Calculated properties

According to r2SCAN meta-GGA, orthorhombic CrK2NiSe4 (Fddd) has a mean spins within spheres (Cr) of 1.75 μB.
According to r2SCAN meta-GGA, trigonal FeO6Rh2 (P-31m) has a mean spins within spheres (Fe) of 3.73 μB.